Calculated properties

GaP/a-Dy0.9Hf0.1O1.55 interface by r²SCAN with hybrid band edges (remark: a learned potential made the glass; this method failed its lab check; 4f levels left out) → ΔE_c (barrier for electrons) 1.141 eV, ΔE_v (barrier for holes) 2.152 eV
ScGe2 (021) on a Sn2S3 (101) substrate by r²SCAN+rVV10 with HSE06 band edges (remark: this method failed a lab check: a barrier's change between two metals on one substrate) → n-type barrier height 0.64 eV, p-type barrier height 0.58 eV
Ir (111)/LiTaO3 (10−10) stack by r²SCAN+rVV10 with HSE06 band edges → n-type barrier height 1.82 eV
TiRe (100) on a ZnIn2Te4 (100) substrate by r²SCAN+rVV10 with HSE06 band edges (remark: this method failed a lab check: a barrier's change between two metals on one substrate) → n-type barrier height 1.08 eV, p-type barrier height 0.362 eV
MoNi3 on AlP(001) by r²SCAN with HSE06 band edges (remark: this method failed its lab check) → n-type barrier height 0.82 eV, p-type barrier height 1.44 eV
monolayer ZrSe3 on Pb(111) by r²SCAN+rVV10 with HSE06 band edges (remark: the sheet didn't stay whole; this method failed a lab check: a barrier's change between two contacts, against spectra) → n-type barrier height 0.509 eV, p-type barrier height 0.715 eV
ML MoSe2/In (101) by r²SCAN+rVV10 with HSE06 band edges (remark: this method failed a lab check: a barrier's change between two contacts, against spectra) → n-type barrier height 0.356 eV, p-type barrier height 1.449 eV
Ag (111)/ZnWO4 (010) stack by r²SCAN+rVV10 with HSE06 band edges → n-type barrier height 0.71 eV
Ni (111)/Li2CO3 (001) stack by r²SCAN+rVV10 with HSE06 band edges → n-type barrier height 4.30 eV
NbB on AlN(10-10) by r²SCAN with HSE06 band edges (remark: this method failed its lab check) → n-type barrier height 2.74 eV, p-type barrier height 2.87 eV
Hf (0001)/baddeleyite-structured HfO2 (−111) stack by r²SCAN+rVV10 with HSE06 band edges → n-type barrier height 1.45 eV [lab value: Hf on HfO2: Schottky barrier for electrons = 2.15 eV (passive or anodic film on its parent metal, in electrolyte, internal photoemission)]
GaN/a-B0.7Hf0.3O1.65 interface by r²SCAN with hybrid band edges (remark: a learned potential made the glass; this method failed a lab check: barrier for electrons) → ΔE_c (barrier for electrons) 3.416 eV
ErAs (100) on a ScAuSn (100) substrate by r²SCAN+rVV10 with HSE06 band edges (remark: this method failed a lab check: a barrier's change between two metals on one substrate; 4f levels left out) → n-type barrier height 0.33 eV, p-type barrier height -0.17 eV
ML WSSe (Se side down)/Nb (110) by r²SCAN+rVV10 with HSE06 band edges (remark: this method failed a lab check: a barrier's change between two contacts, against spectra) → n-type barrier height 0.877 eV, p-type barrier height 1.05 eV
La2Ni3/H-terminated diamond (100) interface by r²SCAN with HSE06 band edges (remark: this method failed its lab check) → n-type barrier height 3.09 eV, p-type barrier height 2.21 eV
LaTe/AlGaN2 (000-1) interface by r²SCAN with HSE06 band edges (remark: this method failed its lab check) → n-type barrier height 1.79 eV, p-type barrier height 2.40 eV